GGA-PBEsol predicts that Sc₂In₄O₉ [P3̄c1] has a net moment of 0.00 μB per formula unit.
r²SCAN gives KLuTiO₄ [Pnma] a net moment of 0.00 μB per formula unit.
r²SCAN predicts that Pt₂AlSi₃ [P4̄m2] has a net moment of 0.00 μB per formula unit.
r²SCAN+rVV10 gives Cs₄Zn₂TeS₃ [Cm] a net moment of 0.00 μB per formula unit.
r²SCAN+rVV10 predicts that Hf₄Co₂Bi₅ [P2/m] has a net moment of 0.00 μB per formula unit.
HSEsol gives Hg₂GeSe₄ [I4̄] a net moment of 0.00 μB per formula unit.
r²SCAN gives TiNbFe₄Sn₂ [P4/mmm] a net moment of 0.00 μB per formula unit.
GGA-PBEsol predicts that CoCu [Cmmm] (remark: another spin order may be lower) has a net moment of 1.53 μB per formula unit.
HSE06 gives NiPt₂ [Fm3̄m] (remark: another spin order may be lower) a net moment of 2.31 μB per formula unit.
r²SCAN predicts that Sr2Np2O7 [P21/m] has a net moment of 0.00 μB per formula unit.
GGA-PBE predicts that pyrite-type osmium(IV) sulfide has a net moment of 0.00 μB per formula unit.
r²SCAN gives Ti3Se4 [P63/m] a net moment of 0.05 μB per formula unit.
r²SCAN predicts that SrCo₂GeN [Cmcm] has a net moment of 0.00 μB per formula unit.
r²SCAN gives WRu3 [P-6m2] a net moment of 0.00 μB per formula unit.
r²SCAN+D3(BJ) predicts that Mn₂CoO₆ [C2/m] (remark: not the ground state) has a net moment of 7.00 μB per formula unit.
GGA-PBEsol gives antiperovskite Ti₃TlC a net moment of 0.00 μB per formula unit.
r²SCAN+rVV10 gives NbMo₂Ga₂ [P4/mbm] a net moment of 0.00 μB per formula unit.
r²SCAN+U gives Sc3MoO6 [Ia-3] a net moment of 0.00 μB per formula unit.
r²SCAN gives BaCu₆As₄ [I4/mmm] a net moment of 0.00 μB per formula unit.
r²SCAN gives GdMgPt [P6̄2m] a net moment of 7.57 μB per formula unit.
r²SCAN predicts that zircon-type tantalum orthoborate has a net moment of 0.00 μB per formula unit.
r²SCAN gives Er₂CuAl₃ [R3̄m] (remark: 4f moments left out) a net moment of 0.00 μB per formula unit.
r²SCAN+rVV10 predicts that Cs₂BeSiO₄ [Imm2] has a net moment of 0.00 μB per formula unit.
r²SCANh gives Pb3Cd2O8 [P63mc] a net moment of 0.00 μB per formula unit.
HSE06 gives CoMn2VO6 [R3] (remark: doubtful) a net moment of 0.00 μB per formula unit.
r²SCAN+rVV10 gives CdZnSe2 [P-4m2] a net moment of 0.00 μB per formula unit.
r²SCAN predicts that Gd₅Ru₂O₁₂ [C2/m] has a net moment of 0.00 μB per formula unit.
r²SCAN+rVV10 gives Tl₃PaSb₃S₈ [R3̄m] a net moment of 0.00 μB per formula unit.
rVV10 gives ZnCoTe₂ [P4̄m2] a net moment of 0.00 μB per formula unit.
r²SCAN predicts that BaSrHf₂O₆ [Imm2] has a net moment of 0.00 μB per formula unit.
PBEsol+SOC predicts that H₈Ni₃P₂O₁₂ [P2₁/c] (remark: another spin order may be lower) has a net moment of 6.00 μB per formula unit.
r²SCAN predicts that defect chalcopyrite cadmium gallium telluride [I4̄] has a net moment of 0.00 μB per formula unit.